Computed values

We ran r2SCAN on Rb2NbOCl5 [No. 7] and found that its unit cell volume is 508.0 Å³, its number of atoms in the cell is 18 and its volume per atom is 28.22 Å³.
When ScWB3 [No. 63] is calculated with r2SCAN, the unit cell volume (20 atoms) is 198.4 Å³.
We ran MACE-MPA-0 (machine-learned potential) on Y4Ru4Ga [No. 12] and found that its unit cell volume (Z = 2) is 386.3 Å³ and its volume per atom is 21.46 Å³.
We ran LDA on Sr3MgO [No. 221] and found that its unit cell volume is 136.9 Å³, its number of formula units Z is 1 and its volume per atom is 27.39 Å³.
When LiMnPO4·H2O [No. 33] is calculated with r²SCAN+U, the unit cell volume is 451.2 Å³ and the number of formula units Z is 4.
When Li3IBr2 [No. 164] is calculated with r2SCAN, the unit cell volume (6 atoms) is 137.0 Å³.
When ThFeCH [No. 47] is calculated with r2SCAN, the unit cell volume is 52.84 Å³ and the number of formula units Z is 1.
When LaAs2O4Br [No. 123] is calculated with PBEsol, the unit cell volume (8 atoms) is 122.0 Å³ and the volume per atom is 15.25 Å³.